Calculated properties

Task: estimate the r2SCAN+rVV10 result for Pb3S2Se (Cmcm).
Answer: unit cell volume (24 atoms) 652.4 Å³ and volume per atom 27.18 Å³

Task: estimate the rev-vdW-DF2 result for CrICl$_2$ (C2/m).
Answer: unit-cell volume (16 atoms) 418.1 Å³